Calculated properties

tetragonal Na2ClBr (P4/mmm) / SCAN+rVV10 / conventional cell volume: 93.06 Å³ / number of formula units Z: 1
La2ZnTiO6 (P21/c) / DFT (r2SCAN) / conventional cell volume: 247.2 Å³ / number of formula units Z: 2
CaThF6 (Fm-3m) / PBE0 / conventional cell volume: 727.0 Å³ / number of atoms in the cell: 32
zinc-blende BP (F-43m) / DFT (r2SCAN) / conventional cell volume (Z = 4): 93.09 Å³ / volume per atom: 11.64 Å³
trigonal cadmium mercury zinc sulfide CdHgZnS3 (P3m1) / DFT (PBE) / conventional cell volume: 146.0 Å³ / number of atoms in the cell: 6
Sc2TaVO8 (I-4) / DFT (r2SCAN) / conventional cell volume: 256.5 Å³ / number of atoms in the cell: 24
Li2BeH4 (R-3) / DFT (r2SCAN) / conventional cell volume (hexagonal axes, 126 atoms): 1135 Å³
trigonal Ga5SbAs6 (P3m1) / PET-OMat-S (machine-learned potential) / conventional cell volume: 306.0 Å³ / number of formula units Z: 1